SrPb2CdCl8 (P2/m) by r2SCAN shifted to the HSE06 gap+SOC => direct-transition absorption onset at α = 1 × 10⁴ cm⁻¹ 4.02 eV, calculated blueshift of the absorption onset from the bandgap 0.25 eV, direct-transition absorption onset at α = 10 × 10⁴ cm⁻¹ 4.28 eV, direct contribution to the absorption coefficient at 589 nm 0.00 per μm, ideal solar cell efficiency for a 0.5 μm thick absorber with direct absorption only 0.0 %
Sc4IrPd2Zn (R-3m, rhombohedral) by DFT-r2SCAN => color coordinate L* 72, a* 0.00, CIELAB b* 12, C* 12